We ran r2SCAN0+SOC on monoclinic tungsten(VI) oxide in P21/c and found that its unit cell volume (Z = 8) is 428.2 Å³.

We ran DFT-HSE06 on hafnium germanate (HfGeO4) in Cmmm and found that its unit cell volume is 130.1 Å³ and its number of atoms in the cell is 12.

When Al4In3Sb7 in R3m is calculated with DFT-r2SCAN, the unit cell volume (hexagonal axes) is 1336 Å³ and the number of formula units Z is 3.

When ZrYO2N in P-3m1 is calculated with DFT-r2SCAN, the unit cell volume is 127.8 Å³, the number of atoms in the cell is 10 and the volume per atom is 12.78 Å³.

When Mo8PbBa23O48 in P-1 is calculated with r2SCANh, the unit cell volume is 1334 Å³ and the number of formula units Z is 1.

We ran DFT-r2SCAN on Ga3YGe in P21/m and found that its unit cell volume is 1650 Å³ and its number of atoms in the cell is 80.

When Zn4PbSSe4 in R3m is calculated with DFT-HSE06, the unit cell volume (hexagonal axes, 30 atoms) is 750.4 Å³.

When Zn6SeTe5 in P-3m1 is calculated with DFT-PBEsol, the unit cell volume (Z = 1) is 262.3 Å³.

When Ca3PtAl3Sn2 in P-62m is calculated with DFT-PBEsol, the unit cell volume is 197.9 Å³, the number of formula units Z is 1 and the volume per atom is 21.98 Å³.

We ran DFT-HSE06 on magnesium nitride (Mg3N2) in P-3m1 and found that its unit cell volume (Z = 1) is 56.90 Å³ and its volume per atom is 11.38 Å³.

When Pd5Zn3 in Pbam is calculated with DFT-r2SCAN, the unit cell volume is 227.8 Å³ and the number of atoms in the cell is 16.

We ran r2SCAN+D4 on tetragonal lanthanum oxychloride and found that its unit cell volume (6 atoms) is 116.8 Å³.

When Li8SeO3 in Pm-3m is calculated with PET-OMAD-S+D3(BJ) (machine-learned potential), the unit cell volume is 116.0 Å³ and the number of atoms in the cell is 12.

When Rh3YSi2 in Cccm is calculated with r2SCAN+rVV10, the unit cell volume (24 atoms) is 374.6 Å³.

We ran AM05 on BiLi2H5 in I4/m (remark: doubtful: the cell's symmetry or starting geometry may have kept it from a lower structure) and found that its unit cell volume is 228.3 Å³, its number of atoms in the cell is 16 and its volume per atom is 14.27 Å³.

When Co2MgB2 in I4/mmm is calculated with MACE-MPA-0 (machine-learned potential), the unit cell volume is 97.15 Å³, the number of atoms in the cell is 10 and the volume per atom is 9.715 Å³.